Within PBEsol, HfSiO4 in Cmmm (on the lattice of TiSiO4) is found to have an electron effective mass of 0.59 m_0.

orthorhombic Ba₃WO₅Cl₂ in Cmcm, no. 63 was studied in r2SCAN, where its electron effective mass equals 2.70 m_0.

trigonal KW₃Cl₉ in P3̄1m, no. 162 was studied in r2SCAN+U, where its electron effective mass equals 14.00 m_0.

Within r2SCAN+rVV10, HfTeSe4 in P2/m is found to have an electron effective mass of 0.24 m_0.

Within optB88-vdW+U+SOC, Ba2ULi2S5 in C2/m is found to have an electron effective mass of 0.42 m_0.

Within r2SCAN+U+rVV10, monoclinic Cs₂InTiBr₆ in C2/m, no. 12 is found to have an electron effective mass of 6.40 m_0.

tetragonal CsK₂AsO₄ in I4̄2m, no. 121 was studied in r2SCAN, where its electron effective mass equals 0.44 m_0.

Within r2SCAN, orthorhombic BeZnGe₂N₄ in Ama2, no. 40 is found to have an electron effective mass of 0.23 m_0.

Ba2Ti3Ir4O18 in P21/c was studied in r2SCAN, where its electron effective mass equals 11.00 m_0.

tetragonal Ag₂TlPO₄ in I4̄2m, no. 121 was studied in AM05, where its electron effective mass equals 0.52 m_0.

Na2CaNpO4 in P2/m was studied in r2SCAN, where its electron effective mass equals 3.80 m_0.

monoclinic K₂CeMgSe₄ in P2/m, no. 10 was studied in r2SCAN+rVV10, where its electron effective mass equals 43.00 m_0.